First-principles data

| Compound | Space group | Method | Computed Eg^dir [eV] | Volumetric mass density [g/cm³] |
|---|---|---|---|---|
| potassium cadmium antimonide KCdSb | P-6m2 | HSEsol | 0.77 | 4.37 |